First-principles data

When LaNi2Al3 in Cmcm is calculated with anisotropic Eliashberg theory in r2SCAN, the anisotropic Eliashberg Tc (r2SCAN, with any spin-orbit correction) is 0.0 K.
When KBaCu in P-3m1, trigonal (spin-orbit: if heavy) is calculated with anisotropic Eliashberg theory in r2SCAN, the anisotropic Eliashberg Tc (r2SCAN, with any spin-orbit correction) is 0.0 K.
When Sr3Ir4Ga4 in I-43m, cubic is calculated with Allen and Dynes's formula (on r2SCAN's linear response, with PBEsol's spin-orbit correction), the anisotropic Eliashberg Tc (r2SCAN, with any spin-orbit correction) is 0.3 K, the Tc from the isotropic Eliashberg equations using r2SCAN with any SOC correction applied is 0.3 K and the ξ_clean (r²SCAN, incl. spin-orbit coupling correction, if any) is 709 nm.